Computed values

According to DFT (r2SCAN), CaO (P63/mmc) has a second-order elastic constant C11 of 217 GPa, a second-order elastic constant C12 of 67.1 GPa, a second-order elastic constant C13 of 53.3 GPa, a second-order elastic constant C33 of 256 GPa and a second-order elastic constant C44 of 58.0 GPa. According to r2SCAN+rVV10, CeCl6Cs2Hg (Pmmn) has an atomic volume of 39 Å3/atom. According to DFT (r2SCAN), Ca4Cu3Rh (Pmm2) has an avg. Bader charge (Ca) of 1.31 e, an avg. Bader charge (Rh) of -1.74 e and an avg. Bader charge (Cu) of -1.16 e. According to DFT (r2SCAN), Mg2Pt5Si (Pbam) has an atomic volume of 15 Å3/atom. According to TPSS, ordered Sn0.5Si3.5Ge3C (Imm2) has a density of states within about 0.4 eV of the Fermi energy of 0.188 states/eV per atom. According to hybrid DFT (HSE06), Al2B2NP3 (P3m1) (+0.5% uniaxial strain along [11-20]) has a calculated E_g (direct) of 0.472 eV. At the DFT (r2SCAN) level, Se4Y3 (010) (Cmmm) shows a surface formation energy of 0.6 J m⁻². At the r2SCAN+U shifted to the HSE06 gap level, BaGeMoO5 (C2/c) shows a n (E ∥ c, λ = 589 nm) of 0.50, a refractive index along a* (λ = 589 nm) of 2.04 and a refractive index n along [010] at λ = 589 nm of 2.04. At the r2SCAN+rVV10 level, ordered Sn0.8Ge0.2Te0.8Se0.2 (R3m) shows a calculated band gap E_g of 0.3 eV. At the DFT (r2SCAN) level, Br4LiRu (I-4) (remark: doubtful: a missing or small moment may come from starting with too little spin, or none; without LO-TO splitting) shows a highest optical phonon frequency at Γ of 295 cm-1. At the r2SCAN with independent particles and HSE06's gap, where absorption reaches 1 per μm level, MnO3Zr (R-3) (remark: by direct transitions alone, 0.08 eV above the indirect gap) shows a threshold energy hν for an absorption coefficient of 1 per micron of 4.57 eV. At the DFT (r2SCAN) level, AgO3Y (Pbcm) shows a formation energy per atom of -2.0 eV atom⁻¹. According to DFT (r2SCAN), PdPt3Si4Y2 (P-4m2) has a DOS at the Fermi level (SOC included) of 0.43 per eV per atom. According to r2SCAN+rVV10, HgGaAlSiAs4 (P-421m) has a calculated band gap E_g of 1.1 eV. At the DFT (r2SCAN) level, CSbScY2 (P4/mmm) shows an electric field gradient V_zz at Y of -24.1 ×10²¹ V/m², an EFG asymmetry parameter η at the Y site of 0.01, an electric field gradient V_zz at Sc of -13.5 ×10²¹ V/m², an EFG asymmetry parameter η at the Sc site of 0.00, a Sc quadrupolar coupling magnitude of 71.9 MHz and a highest Sc NQR frequency of 15.4 MHz. According to DFT (r2SCAN), ordered Zr1.5Ti0.5Sn (Ibam) has a distance between nearest titanium atoms of 2.89 Å, a distance between nearest zirconium atoms of 2.89 Å, a Ti–Sn nearest-neighbor distance of 2.93 Å and a Zr–Sn nearest-neighbor distance of 2.95 Å. According to DFT (r2SCAN), IrK2Na2O4 (10-2) (P21/c) (K termination above Na, from the bulk band edges) has a valence band maximum below the vacuum level of 2.6 eV. At the r2SCAN+rVV10 shifted to the HSE06 gap level, C4H22Cl3O10Pr (P-1) shows a RI at 589 nm (vibration direction 41° from b) of 1.60, a refractive index at 589 nm in a direction 36° from the a axis of 1.60 and a RI at 589 nm (18° from the c axis) of 1.62. At the r2SCAN+rVV10 level, Pm-3n V3Sn(100) on I4/mmm Ca4Bi2O(001) (remark: this method failed a lab check: work of separation) shows an ideal work of separation (W_sep) of 1.73 J m⁻². According to DFT (r2SCAN), L12 Fe3Pt (221) (Pm-3m) has a work function Φ of 4.5 eV. At the SevenNet-0 (machine-learned potential) level, KLiS (P-6m2) shows a bulk modulus of 26 GPa. At the DFT (r2SCAN) level, ordered Pt2Sn0.5Si0.5 (R-3m) shows an electric field gradient V_zz at Sn of 20.3 ×10²¹ V/m², an EFG asymmetry parameter η at the Sn site of 0.00, an electric field gradient V_zz at Si of -1.71 ×10²¹ V/m² and an EFG asymmetry parameter η at the Si site of 0.00. According to hybrid DFT (HSE06), a substitutionally disordered alloy of SrBiSbO6 (P-31m) has a calculated band gap E_g of 3.3 eV. According to DFT (r2SCAN), Fr3HO8Se2 (Cm) has an electron density-of-states effective mass of 0.48 m_e, an effective density of states for electrons at room temperature of 8.4e+18 cm^-3, a gap to the next-higher conduction band of 1.22 eV, a hole effective mass m_p* of 47 m_e, a m_h* (DOS) of 23 m_e and an effective density of states for holes at room temperature of 2.7e+21 cm^-3.